* melt-quenched amorphous indium-germanium-tellurium (16 at.% In, 12 at.% Ge and 72 at.% Te): r2SCAN with HSE06's shift (remark: a learned potential made the glass) refractive index at 1550 nm 4.311
* orthorhombic Au4CuGa in Cmmm: DFT-r2SCAN bulk modulus 144 GPa